{"compound": "tetragonal thulium oxyiodide (TmOI)", "space_group": "P4/nmm", "system": "H at an interstitial site (H_{i})", "method": "DFT-HSE06", "remark": "4f levels left out", "(+1/-1) level relative to the valence band maximum [eV]": 2.20, "(+1/-1) level's depth below the conduction band minimum [eV]": 2.07}
{"compound": "high-temperature clinoenstatite (magnesium metasilicate)", "system": "vacancy on the Si sublattice (VSi)", "method": "DFT-HSE06", "remark": "further charges may be stable", "(+2/+1) level relative to the valence band maximum [eV]": 0.47, "(+2/+1) level's depth below the conduction band minimum [eV]": 6.11, "(+1/0) level relative to the valence band maximum [eV]": 1.19, "(+1/0) level's depth below the conduction band minimum [eV]": 5.39, "(0/-4) level relative to the valence band maximum [eV]": 3.04, "(0/-4) level's depth below the conduction band minimum [eV]": 3.54}
{"compound": "rhombohedral Zn4Se3S", "space_group": "R3m", "system": "Al-for-Zn substitution (AlZn), on the 3a site, fractional coordinates 0, 0, 0", "method": "DFT-HSE06", "(+1/0) level relative to the valence band maximum [eV]": 2.45, "(+1/0) level's depth below the conduction band minimum [eV]": 0.03}
{"compound": "cubic Ga4AsP3", "space_group": "P-43m", "system": "vacancy on the P sublattice (VP)", "method": "r2SCAN with HSE06 band edges", "(+3/+1) level relative to the valence band maximum [eV]": 0.07, "(+3/+1) level's depth below the conduction band minimum [eV]": 1.87, "(+1/-1) level relative to the valence band maximum [eV]": 0.76, "(+1/-1) level's depth below the conduction band minimum [eV]": 1.18}
{"compound": "HZO (HfZrO4)", "space_group": "Pc", "system": "Mg-for-Hf substitution paired with a Ga-for-Hf substitution (MgHf–GaHf), chemically ordered alloy", "method": "PBE0", "remark": "some electrons of Ga_Hf–Mg_Hf(-5) may be the host's own; Ga_Hf–Mg_Hf(-5) may not be converged; the host may rearrange around Ga_Hf–Mg_Hf(-5)", "(-3/-5) level relative to the valence band maximum [eV]": 5.91}
{"compound": "Li3AlN2", "space_group": "Ia-3", "system": "Mg on Al's site", "method": "DFT-HSE06", "remark": "further charges may be stable", "(0/-1) level relative to the valence band maximum [eV]": 0.63, "(0/-1) level's depth below the conduction band minimum [eV]": 3.52}
{"compound": "Cu2CdSnS4", "space_group": "Pmn21", "system": "Sn on Cu's site", "method": "DFT-HSE06", "remark": "further charges may be stable", "(+1/0) level relative to the valence band maximum [eV]": 1.12, "(+1/0) level's depth below the conduction band minimum [eV]": 0.01}
{"compound": "CdI2-type hafnium disulfide", "system": "H at an interstitial site (H_{i})", "method": "DFT-HSE06", "(+1/-1) level relative to the valence band maximum [eV]": 1.67, "(+1/-1) level's depth below the conduction band minimum [eV]": 0.21}
{"compound": "cubic Mg4P6N12S", "space_group": "I-43m", "system": "Li-for-Mg substitution (LiMg)", "method": "DFT-HSE06", "remark": "further charges may be stable", "(0/-1) level relative to the valence band maximum [eV]": 0.86, "(0/-1) level's depth below the conduction band minimum [eV]": 5.49}
{"compound": "beta-thorium tetrachloride", "system": "O-for-Cl substitution (OCl)", "method": "DFT-HSE06", "(+1/-1) level relative to the valence band maximum [eV]": 1.08, "(+1/-1) level's depth below the conduction band minimum [eV]": 4.24}
{"compound": "rhombohedral zirconium nitride bromide (ZrNBr)", "space_group": "R-3m", "system": "O-for-N substitution (ON)", "method": "DFT-HSE06", "(+1/0) level relative to the valence band maximum [eV]": 2.27, "(+1/0) level's depth below the conduction band minimum [eV]": 0.10}
{"compound": "Ta2O3(TeO3)2", "space_group": "P21/c", "system": "V on Ta's site, site 4e at 0.37 0.0 0.6", "method": "DD-RSH-CAM", "remark": "further charges may be stable", "(+3/0) level relative to the valence band maximum [eV]": 1.66, "(+3/0) level's depth below the conduction band minimum [eV]": 4.20, "(0/-1) level's depth below the conduction band minimum [eV]": 4.04, "(-1/-2) level relative to the valence band maximum [eV]": 3.09, "(-1/-2) level's depth below the conduction band minimum [eV]": 2.77}